Simulation summary

We ran DFT-HSE06 on γ-MoC (+2% (10-10) biaxial strain) and found that its lowest Γ-point phonon frequency excluding acoustic modes (imaginary reported as negative) is 471.1 cm^-1. When Ru2SiP (P4/mmm) is calculated with DFT-PBEsol, the lowest Γ-point phonon frequency excluding acoustic modes (imaginary reported as negative) is 131.6 cm^-1, the basal-plane ρ<sub>e</sub>-ph at 300 K is 18.46 uOhm cm, the c-axis electron-phonon resistivity at 300 K is 24.53 uOhm cm, the electron-phonon mass enhancement parameter λ is 0.875 and the electronic MFP λ<sub>e</sub> (T = 300 K) is 6.553 nm. We ran r²SCAN+D3(BJ)-ATM on KAsF<sub>4</sub> (No. 5) and found that its lowest Γ-point phonon frequency excluding acoustic modes (imaginary reported as negative) is 98.69 cm^-1, its average high-frequency dielectric constant is 2.166 and its static refractive index n(0) averaged over directions is 1.472. When In3AlSe6 (R3) (+1.5% biaxial strain in the (0001) plane, other dimensions held) is calculated with SevenNet-0 (machine-learned potential), the lowest Γ-point phonon frequency excluding acoustic modes (imaginary reported as negative) is 17.06 cm^-1. We ran DFT-r2SCAN on Ag2Rh5 (I4/mmm) (+1% uniaxial strain along [001]) and found that its lowest Γ-point phonon frequency excluding acoustic modes (imaginary reported as negative) is 63.40 cm^-1. We ran DFT-PBEsol on GaBiO<sub>2</sub>S (No. 99) and found that its lowest Γ-point phonon frequency excluding acoustic modes (imaginary reported as negative) is 111.5 cm^-1, its average high-frequency dielectric constant is 7.219, its static refractive index n(0) averaged over directions is 2.687 and its Δn (n<sub>e</sub> − n<sub>o</sub>) is -0.316. We ran rVV10 on SbS<sub>2</sub> (No. 12) and found that its lowest Γ-point phonon frequency excluding acoustic modes (imaginary reported as negative) is 33.87 cm^-1. We ran DFT-HSE06 on A15 Ta3Au (Pm-3n) (+1% biaxial strain in the (001) plane, other dimensions held) and found that its lowest Γ-point phonon frequency excluding acoustic modes (imaginary reported as negative) is 74.51 cm^-1. When α-PbO (No. 129) (uniaxial [001] strain of +3%) is calculated with r²SCAN+rVV10, the lowest Γ-point phonon frequency excluding acoustic modes (imaginary reported as negative) is 84.93 cm^-1. When In<sub>2</sub>ZrSi (No. 139) is calculated with DFT-HSE06, the lowest Γ-point phonon frequency excluding acoustic modes (imaginary reported as negative) is 80.45 cm^-1. When ZrTiS<sub>2</sub>Se<sub>2</sub> (No. 164) (at 6 GPa) is calculated with HSE06+D3(BJ), the lowest Γ-point phonon frequency excluding acoustic modes (imaginary reported as negative) is 58.09 cm^-1. We ran DFT-HSE06 on Al<sub>3</sub>Pt<sub>2</sub> (No. 139) (fixed Co<sub>2</sub>Al<sub>3</sub> cell) and found that its lowest Γ-point phonon frequency excluding acoustic modes (imaginary reported as negative) is 91.88 cm^-1. We ran DFT-HSE06 on NiPdIn<sub>2</sub> (No. 123) (strained +6.75% in shear between [001] and [100]) and found that its lowest Γ-point phonon frequency excluding acoustic modes (imaginary reported as negative) is 53.83 cm^-1. When B2 IrAl (Pm-3m) (+2.25% biaxial strain in the (110) plane) is calculated with MACE-MPA-0 (machine-learned potential), the lowest Γ-point phonon frequency excluding acoustic modes (imaginary reported as negative) is 202.2 cm^-1. We ran DFT-PBEsol on D022 Al<sub>3</sub>Ta (-1.5% (100) biaxial strain) and found that its lowest Γ-point phonon frequency excluding acoustic modes (imaginary reported as negative) is 170.0 cm^-1. When SnMg<sub>4</sub>SiO<sub>8</sub> (No. 156) is calculated with DFT-PBEsol, the lowest Γ-point phonon frequency excluding acoustic modes (imaginary reported as negative) is 97.21 cm^-1, the average high-frequency dielectric constant is 3.282, the κ<sub>l</sub>,avg (300 K) is 2.714 W/(m·K), the in-plane (⊥ c) lattice thermal conductivity at 300 K is 2.474 W/(m·K), the κ<sub>ph</sub> ∥ c at 300 K is 3.193 W/(m·K) and the average lattice thermal conductivity of the isotopically pure crystal at 300 K is 2.731 W/(m·K).